compound  space group  system  method  remark  result  experiment
YGaN2  P3m1  -  GGA-PBEsol  doubtful  orientationally averaged electronic relative permittivity ε_r,∞ 7.417; directionally averaged long-wavelength refractive index 2.723  -
CdPb3F8  Pm-3m  -  GGA-PBE  -  orientationally averaged electronic relative permittivity ε_r,∞ 3.245; directionally averaged long-wavelength refractive index 1.802; optical birefringence (extraordinary minus ordinary) 0.000  -
TiGeO4  P21/c  -  GGA-PBEsol  -  orientationally averaged electronic relative permittivity ε_r,∞ 6.218; directionally averaged long-wavelength refractive index 2.494  -
Zn4GeSiO8  P3m1  -  GGA-PBEsol  -  orientationally averaged electronic relative permittivity ε_r,∞ 3.960; directionally averaged long-wavelength refractive index 1.990  -
H4NF Ih  -  biaxial ε_∥ = +1%, (0001) plane  GGA-PBEsol  -  orientationally averaged electronic relative permittivity ε_r,∞ 1.827; directionally averaged long-wavelength refractive index 1.352; optical birefringence (extraordinary minus ordinary) 0.000  unstrained H4NF (solid, P63mc): refractive index 1.315 (at 589 nm)
Cu3AlIn2O6  C2/m  -  GGA-PBEsol  doubtful  orientationally averaged electronic relative permittivity ε_r,∞ 5.512; directionally averaged long-wavelength refractive index 2.348  -
CaCP2  R-3m  -  GGA-PBEsol  doubtful  orientationally averaged electronic relative permittivity ε_r,∞ 9.455; directionally averaged long-wavelength refractive index 3.075  -
Ta2O5  Cmmm  ε_[100] = -3%, uniaxial  GGA-PBE  -  orientationally averaged electronic relative permittivity ε_r,∞ 5.415; directionally averaged long-wavelength refractive index 2.327  unstrained Ta2O5 (phase not stated): electronic permittivity 4.84 (refractive index squared), refractive index 2.28 (at 400 nm)
Si  -  at a pressure of 4.5 GPa  GGA-PBEsol  -  orientationally averaged electronic relative permittivity ε_r,∞ 13.24; direction-averaged lattice contribution to the thermal conductivity at 300 K 124.0 W/mK; isotopically pure lattice thermal conductivity κ_pure at 300 K, averaged over x, y and z 131.1 W/mK; directionally averaged long-wavelength refractive index 3.639; optical birefringence (extraordinary minus ordinary) 0.000  Si (Fd-3m) at ambient pressure: refractive index 3.4 (rounded); Si (cubic, Fd-3m) at ambient pressure: electronic permittivity 11.7; Si (diamond, Fd-3m) at ambient pressure: thermal conductivity 1.57 W/(cm K), or 157 W/(m K)
GaAl2PSb2  Cm  -  GGA-PBEsol  doubtful  orientationally averaged electronic relative permittivity ε_r,∞ 12.37; directionally averaged long-wavelength refractive index 3.517  -
fluorite TiO2  Fm-3m  -  GGA-PBEsol  -  orientationally averaged electronic relative permittivity ε_r,∞ 10.03; directionally averaged long-wavelength refractive index 3.167; optical birefringence (extraordinary minus ordinary) 0.000  TiO2 (phase not stated): refractive index 2.9 (at 488 nm, 298 K), size of the birefringence 0.287 (single crystal); TiO2 (rutile, P42/mnm): electronic permittivity 7.37 (weighted mean over directions)
GaInO3  R3c  on the lattice of ScInO3  GGA-PBEsol  doubtful  orientationally averaged electronic relative permittivity ε_r,∞ 5.423  -
Na3LiBr4  Pm-3m  -  GGA-PBEsol  -  orientationally averaged electronic relative permittivity ε_r,∞ 3.050; directionally averaged long-wavelength refractive index 1.746; optical birefringence (extraordinary minus ordinary) 0.000  -
B1 CaS  -  at a pressure of 2 GPa  LDA  -  orientationally averaged electronic relative permittivity ε_r,∞ 5.490; directionally averaged long-wavelength refractive index 2.343; optical birefringence (extraordinary minus ordinary) 0.000  -
CaSiF6  Fm-3m  -  GGA-PBEsol  -  orientationally averaged electronic relative permittivity ε_r,∞ 1.849; directionally averaged long-wavelength refractive index 1.360; optical birefringence (extraordinary minus ordinary) 0.000  -
rhombohedral In2O3  -  -  GGA-PBE  doubtful  orientationally averaged electronic relative permittivity ε_r,∞ 5.309; directionally averaged long-wavelength refractive index 2.304  In2O3 (Ia-3): electronic permittivity 3.95; In2O3 (cubic, Tl2O3 type, Ia-3): refractive index 2.08 (at 589.3 nm)
In2ScN3  P-3m1  -  GGA-PBE  doubtful  orientationally averaged electronic relative permittivity ε_r,∞ 9.796; directionally averaged long-wavelength refractive index 3.130  -
Al2NP  Pmc21  -  GGA-PBEsol  doubtful  orientationally averaged electronic relative permittivity ε_r,∞ 7.907; direction-averaged lattice contribution to the thermal conductivity at 300 K 49.30 W/mK; isotopically pure lattice thermal conductivity κ_pure at 300 K, averaged over x, y and z 49.31 W/mK; directionally averaged long-wavelength refractive index 2.812  -
ZnCd3Se4  Cm  -  GGA-PBEsol  doubtful  orientationally averaged electronic relative permittivity ε_r,∞ 8.047; directionally averaged long-wavelength refractive index 2.837  -
ZrSiC2  P3m1  -  GGA-PBEsol  doubtful  orientationally averaged electronic relative permittivity ε_r,∞ 15.69; directionally averaged long-wavelength refractive index 3.961  -
GaBPSb  P3m1  -  GGA-PBEsol  doubtful  orientationally averaged electronic relative permittivity ε_r,∞ 11.45; direction-averaged lattice contribution to the thermal conductivity at 300 K 67.11 W/mK; lattice thermal conductivity perpendicular to the c axis at 300 K 73.26 W/mK; κ_L along the c axis at 300 K 54.80 W/mK; isotopically pure lattice thermal conductivity κ_pure at 300 K, averaged over x, y and z 70.87 W/mK; directionally averaged long-wavelength refractive index 3.384  -
InBN2  P-4m2  -  LDA  doubtful  orientationally averaged electronic relative permittivity ε_r,∞ 7.953; directionally averaged long-wavelength refractive index 2.820  -
HgMgS2  R3m  -  GGA-PBEsol  doubtful  orientationally averaged electronic relative permittivity ε_r,∞ 6.919; directionally averaged long-wavelength refractive index 2.630  -
Ga2AlP2N  I-4m2  -  GGA-PBEsol  doubtful  orientationally averaged electronic relative permittivity ε_r,∞ 10.59; directionally averaged long-wavelength refractive index 3.255  -